[PBE] Al4IrRh3 (Im-3m): volume = 13.6 Å³ per atom
[DD-r2SCANH with spin-orbit coupling] F4HgPd (I4/mcm): computed band gap = 3.47 eV